* Sc4MgRuGa2 (R-3m): r2SCAN resistivity times mean free path along worst axis 21.0 ×10⁻¹⁶ Ω m²
* Ag2AlBSe4 (I-4), Mg on Al's site, in the growth that favours it most: r2SCAN with HSE06 band edges formation energy with Fermi level in mid gap -0.08 eV
* monoclinic O₁₃P₃W₂ (P2₁/c): r2SCAN+U shifted to the HSE06 gap refractive index at long wavelengths 1.78, electronic permittivity 3.18, refractive index at 589 nm 1.83, birefringence at long wavelengths 0.100, birefringence at 589 nm 0.085, onset of direct absorption at 1 per μm 1.18 eV
* Ag4CdSi2S7 (Cc), holes: HSE06 + spin-orbit coupling highest power factor over relaxation time (300 K) 6.6 ×10¹⁰ W/(m K² s), highest power factor over relaxation time (600 K) 9.8 ×10¹⁰ W/(m K² s), highest power factor over relaxation time (900 K) 11 ×10¹⁰ W/(m K² s)